First-principles data

compound; space group; system; method; remark; result
LaRhPt; Imma; -; DFT (r2SCAN); -; "electronic density of states near the Fermi level (within about 0.2 eV) 0.636 states/eV per atom; isotropically averaged Drude plasma energy 3.919 eV; product of resistivity and electron mean free path, averaged over directions 13.55 10⁻¹⁶ Ω m²"
VNi2Pt8; C2/m, #12; -; DFT (r2SCAN); -; "first-neighbor distance r(Ni–Pt) 2.65 Å; first-neighbor distance r(V–Pt) 2.70 Å"
K2MnI2Cl4; I4/mmm, #139; -; DFT (LDA); -; maximum local spin moment 2.886 μB
Fe2P2O7; P21/c; -; r2SCAN+U; -; "energy above the ground-state hull 0.0 meV/atom; calculated density 3.89 g/cm^3"
Rb2GeBr5Cl; I4mm, #107; -; r2SCAN + spin-orbit coupling; -; "spin-orbit split-off energy 0.30 eV; valence-band spin splitting 0.00 meV; spin splitting Δ_CB 0.00 meV; spin-splitting coefficient α for conduction electrons 0.08 eV Å"
AgZn2Al; Pmmm, #47; -; DFT (r2SCAN); -; "Ag 4d contribution to N(E_F) in states per eV per Ag atom 0.057; Zn 3d contribution to N(E_F) in states per eV per Zn atom 0.009; Al 3p contribution to N(E_F) in states per eV per Al atom 0.33"
C8H12F6N4O6S2Zn; P-1, #2; -; r2SCAN+rVV10 shifted to the HSE06 gap; -; "long-wavelength refractive index 1.55; ε_∞ 2.41; n(589 nm) 1.57; static electronic birefringence 0.107; double refraction for 589 nm light 0.114; V_d 61"
a-Zr0.86Ba0.14Ox; -; -; r2SCAN+rVV10; a learned potential made the glass; "⟨Z*⟩ of Ba 2.89 e; ⟨Z*⟩ of O -2.54 e; ⟨Z*⟩ of Zr 5.01 e"
Rb2ScInBr6; R-3, #148; -; r2SCAN + spin-orbit coupling; -; E_g (r2SCAN+SOC) 2.41 eV
zirconium trichloride (ZrCl3); C2/m, #12; -; r2SCAN+rVV10; -; "average Zr vibrational frequency ω_av 180 cm-1; average Cl vibrational frequency ω_av 188 cm-1"
α-sodium hexafluoroarsenate(01-12) surface; -; F-terminated, with 2 F beneath, from the bulk band edges; DFT (r2SCAN); -; valence band maximum below the vacuum level 10.45 eV
Fr2GeS3; C2/m; -; r2SCAN+rVV10; -; "V_zz(Ge) -9.25 ×10²¹ V/m²; EFG asymmetry (Ge) 0.86; magnitude of the Ge quadrupole coupling constant 43.8 MHz; maximum germanium nuclear quadrupole resonance (NQR) frequency 6.85 MHz"